r2SCAN+rVV10 gives CaIn2As2 (P63/mmc) a unit-cell volume (10 atoms) of 264.5 Å³. GGA-PBEsol gives NbMoCN (P3m1) a unit-cell volume of 42.01 Å³, a number of atoms in the cell of 4 and a volume per atom of 10.50 Å³. LDA predicts that GaAlBP₃ (Imm2, No. 44) has a unit-cell volume (12 atoms) of 201.3 Å³ and a volume per atom of 16.77 Å³. LDA predicts that CdGa₂S₄ (Fd3̄m, No. 227) has a unit-cell volume (Z = 8) of 1086 Å³. r²SCAN predicts that LaIr₃ (R3̄m, No. 166) has a unit-cell volume (hexagonal axes, Z = 9) of 667.4 Å³. MACE-MPA-0 (machine-learned potential) gives Ga₄AsPSb₂ (P1̄, No. 2) a unit-cell volume (8 atoms) of 167.1 Å³. r²SCAN gives MgCd2HgTe4 (R3m) a unit-cell volume (hexagonal axes) of 838.7 Å³ and a number of formula units Z of 3. GGA-PBEsol gives Cu6TaNbS8 (P-42m) a unit-cell volume of 322.3 Å³ and a number of formula units Z of 1. r²SCAN predicts that La₂Co₂Ag (Cmmm, No. 65) has a unit-cell volume (Z = 2) of 227.2 Å³. r²SCAN gives CaCo2Ge2 (I4/mmm) a unit-cell volume of 159.4 Å³ and a number of formula units Z of 2. GGA-PBEsol predicts that Sc₃In₂Al (P4/mmm, No. 123) has a unit-cell volume (Z = 1) of 124.1 Å³. r2SCAN+D3(BJ) predicts that GaSb (I4̄m2, No. 119) has a unit-cell volume (4 atoms) of 113.5 Å³ and a volume per atom of 28.36 Å³. r2SCAN+rVV10 predicts that alpha-Rh₂O₃ has a unit-cell volume (hexagonal axes, Z = 6) of 314.7 Å³ and a volume per atom of 10.49 Å³. r²SCAN predicts that PdNi5 (P-62m) has a unit-cell volume (6 atoms) of 68.34 Å³ and a volume per atom of 11.39 Å³. PBE+D3(BJ) gives Fe2SSe (P4mm) (remark: doubtful) a unit-cell volume (4 atoms) of 66.26 Å³. AM05 predicts that Bi₆Cu₃S₁₀I (Pnma, No. 62) has a unit-cell volume (Z = 4) of 1878 Å³. HSE03 gives HfScAu8Zn2 (P-1) a unit-cell volume (12 atoms) of 211.2 Å³ and a volume per atom of 17.60 Å³. r2SCAN+rVV10 gives MgBeS₂ (Pmn2₁, No. 31) a unit-cell volume of 1167 Å³ and a number of formula units Z of 18. r²SCAN predicts that Nb₅Se₂ (I4/mmm, No. 139) has a unit-cell volume of 271.7 Å³ and a number of atoms in the cell of 14. PET-MAD-S 1.6 (machine-learned potential) predicts that Y₄GePTe₂ (Cmmm, No. 65) has a unit-cell volume of 428.5 Å³ and a number of atoms in the cell of 16. GGA-PBEsol predicts that CeAu₂Cd (Fm3̄m, No. 225) has a unit-cell volume of 339.6 Å³, a number of formula units Z of 4 and a volume per atom of 21.22 Å³. GGA-PBEsol gives SrMgPtGa2 (Imm2) a unit-cell volume of 210.1 Å³ and a number of formula units Z of 2. r²SCAN gives NaBa₂Sn₂As₄ (C2/m, No. 12) a unit-cell volume of 562.0 Å³ and a number of atoms in the cell of 18. LAK predicts that alpha-Mg₃Sb₂ has a unit-cell volume (5 atoms) of 134.3 Å³. r²SCAN predicts that Na₂HgCl₄ (Cmmm, No. 65) has a unit-cell volume (14 atoms) of 353.9 Å³. GGA-PBEsol gives CoAuSn₄ (R3̄m, No. 166) a unit-cell volume (hexagonal axes, 18 atoms) of 392.0 Å³. WC predicts that BaGa₃Al (I4mm, No. 107) has a unit-cell volume of 223.5 Å³ and a number of formula units Z of 2. r²SCAN gives Cr3Mo3Ge2 (R32) a unit-cell volume (hexagonal axes) of 323.1 Å³ and a number of formula units Z of 3. GGA-PBE predicts that PbF2 (Fm-3m) has a unit-cell volume of 215.4 Å³ and a number of formula units Z of 4. GGA-PBEsol predicts that PdCu₃Ga₃ (P6₃/m, No. 176) has a unit-cell volume of 187.9 Å³, a number of formula units Z of 2 and a volume per atom of 13.42 Å³. r²SCAN gives Ba₂VS₃F₂ (Pnma, No. 62) a unit-cell volume of 737.9 Å³, a number of atoms in the cell of 32 and a volume per atom of 23.06 Å³. r2SCAN+rVV10 gives RuIrTaSe₆ (C2/m, No. 12) a unit-cell volume (Z = 4) of 778.0 Å³.